Computed values

compound; symmetry; theory; interband ε2 (3 eV); interband ε2 (5 eV)
Ti4CrMn5; P4/mmm; r2SCAN; 17; 10